| Compound | Symmetry | Functional | Result |
|---|---|---|---|
| rutile-type RuO2 | - | DFT (PBEsol) | unit cell volume (Z = 2) 61.74 Å³ |
| B5N4P | R3m | GFN1-xTB (tight binding) | unit cell volume (hexagonal axes, 30 atoms) 210.3 Å³; volume per atom 7.009 Å³ |
| Hf-Zn-Sn compound HfZn2Sn | P4/mmm | DFT (r2SCAN) | unit cell volume (Z = 1) 71.16 Å³; volume per atom 17.79 Å³ |
| BaCo2As2 (barium cobalt arsenide) | Fmmm | PET-OMat-S (machine-learned potential) | unit cell volume 399.6 Å³; number of formula units Z 4; volume per atom 19.98 Å³ |
| In2Al5GaSb2As6 | Fmm2 | PET-OMat-S (machine-learned potential) | unit cell volume 1702 Å³; number of formula units Z 4 |
| In3SeS | P2/m | DFT-LDA | unit cell volume 241.7 Å³; number of atoms in the cell 10 |
| Ti4ZnAlN2 | P-6m2 | DFT (r2SCAN) | unit cell volume (Z = 1) 104.1 Å³ |
| Sc7BN8 | Cmmm | DFT-LDA | unit cell volume (Z = 2) 332.1 Å³ |
| Y-Ni-Pb compound YNiPb | P63/mmc | SevenNet-0 (machine-learned potential) | unit cell volume 133.0 Å³; number of atoms in the cell 6 |
| Ga2CS | R3m | PET-OMat-S (machine-learned potential) | unit cell volume (hexagonal axes, 12 atoms) 197.4 Å³ |
| YNi5 | P6/mmm | DFT (PBEsol) | unit cell volume 78.13 Å³; number of formula units Z 1; volume per atom 13.02 Å³ |
| hcp Ni | P63/mmc | DFT-LDA | unit cell volume (2 atoms) 20.16 Å³ |
| Sb2O5 | Pbam | DFT (r2SCAN) | unit cell volume (14 atoms) 170.4 Å³ |
| MgSb2F8 | C2/m | optB86b-vdW | unit cell volume 310.6 Å³; number of formula units Z 2 |
| Li2TeI6 | R-3 | r2SCAN+D3(BJ) | unit cell volume (hexagonal axes, Z = 3) 944.4 Å³ |
| MgNi2Si (magnesium nickel silicide) | Fm-3m | DFT (r2SCAN) | unit cell volume (16 atoms) 188.2 Å³ |